formula, symmetry, system, method, remark, result
"cubic Cu₃TaS₄(100)/cubic GaAs(100) heterointerface, coincidence cell 2", -, -, r²SCAN+rVV10 with HSE06 band edges, -, valence offset (film less substrate) -1.82 eV; conduction offset (film less substrate) -0.274 eV
film of cubic V(110) on orthorhombic ZrO₂(110), -, -, r²SCAN+rVV10, this method failed a lab check: work of separation, work of separation 2.77 J/m²
CsLaCdSe₃, #63, -, r²SCAN+rVV10, -, bulk modulus 24 GPa
SrMgCrF7, P21/c, -, r²SCAN+U, -, shear modulus 28 GPa; Young's modulus 72 GPa
AuNb2Te4, C2/m, -, r²SCAN+rVV10, -, calculated band gap with spin-orbit coupling 0.00 eV
PbBi₂Te₄/antimonene vdW heterojunction, -, -, HSE06 with r²SCAN's spin-orbit shift, "unreliable, as it has next to no gap", calculated lower sheet's gap 1.47 eV
BaFeCoP2, C2, -, DFT-r2SCAN, -, energy of formation -0.82 eV/atom
Ta₅Zn, #189, -, DFT-HSE06, -, lowest optical phonon at the zone centre (negative if imaginary) -56.03 cm⁻¹
Pt3Ge2Si2, C2/m, -, DFT-r2SCAN, -, nearest neighbours (Ge–Ge) 2.41 Å; nearest neighbours (Pt–Si) 2.42 Å
C₁₄H₂₈Li₄O₂₀, #2, -, r²SCAN+rVV10, -, calculated least direct gap 3.04 eV
LaMg₂Au₂Ge₂, #166, -, DFT-r2SCAN, -, quadrupole coupling size (Mg) 5.19 MHz; highest NQR line (Mg) 1.56 MHz; field gradient's asymmetry (Ge) 0.00
Sr3MoO6, P21/c, -, DFT-r2SCAN, -, energy of formation -2.86 eV/atom
double perovskite La₂MgPtO₆, -, at 300 K, DFT-r2SCAN, -, frequency below which heat is carried (50%) 50 cm-1; frequency below which heat is carried (90%) 132 cm-1
CsSc₂ThTe₂, #123, -, DFT-r2SCAN, -, energy of formation -0.95 eV/atom
La₂GeI₂, #166, "two-dimensional crystal, 3 layers", DFT (LDA), -, surface electron affinity 4.75 eV
ZnZr₂Sn, #139, -, DFT-HSE06, -, lowest optical phonon at the zone centre (negative if imaginary) 132.3 cm⁻¹
RbHgIrF₆, #149, -, r²SCAN shifted to the HSE06 gap, -, calculated onset above band gap 0.09 eV; onset of direct absorption at 10 per μm 2.55 eV; direct absorption at 589 nm 0.00 per μm; efficiency of an ideal solar cell 0.5 μm thick by direct absorption 14.0 %
Cs2SrCd2Te4, C2/m, at 300 K, r²SCAN+rVV10, -, lattice thermal conductivity within one 100 nm grain (a) 0.56 W/(m K); lattice thermal conductivity within one 100 nm grain (b) 0.97 W/(m K); lattice thermal conductivity within one 100 nm grain (c) 0.48 W/(m K)
CaCl₂ (calcium dichloride), -, "(101)-oriented slab, about 14 Å thick", HISS, -, calculated smallest direct gap 7.087 eV
YAl₃Hf₂N₄, #8, -, rVV10, -, energy of formation -1.00 eV/atom
amorphous Si79Mg16Ta5 oxide, -, -, DFT-HSE06, a learned potential made the glass, calculated gap with tail states 5.406 eV
Ta3Nb2B6, Cmmm, -, DFT-r2SCAN, -, calculated band gap 0.00 eV
CuSnAsSe3, P21/m, -, DFT-r2SCAN, -, hole density of states mass 1.3 m_e; effective density of valence states at 300 K 3.6e+19 per cm³; distance to the next valence band 0.23 eV
FeCo₂PdN, #123, -, DFT-PBEsol, -, volume 10.6 Å³/atom
Ca2NiPd4Ge3, P-4m2, -, DFT-r2SCAN, -, resistivity times mean free path along worst axis 28.4 ×10⁻¹⁶ Ω m²
ordered ReS₁.₅Te₀.₅, #6, -, optPBE-vdW, -, volume 20.9 Å³/atom
Rh₂CuZn₃, #65, -, DFT-r2SCAN, -, interband ε2 (0.5 eV) 29; interband ε2 (0.75 eV) 31; interband ε2 (1 eV) 31; interband ε2 (1.25 eV) 31; interband ε2 (1.5 eV) 26; interband ε2 (2 eV) 19
Li₂CrVO₄, #10, -, r²SCAN+U, -, volume 8.8 Å³/atom
Sr₂MnPt₄Ge₃, #115, -, DFT-r2SCAN, -, plasma frequency 3.21 eV; rms Fermi velocity 4.36 ×10⁵ m/s; resistivity times mean free path 22.6 ×10⁻¹⁶ Ω m²; lowest plasma frequency 1.34 eV; highest plasma frequency 3.81 eV; resistivity times mean free path along best axis 16.4 ×10⁻¹⁶ Ω m²
CoCu2Al8, C2/m, "(001) surface, 14.9 Å film", HSEsol, -, work function 4.27 eV
V₃CrFe₂, #65, -, DFT-r2SCAN, -, energy of formation -0.07 eV/atom
C₂₄H₁₆N₈O₁₂, #2, -, r²SCAN+rVV10, -, hole mass (along a) 41 m_e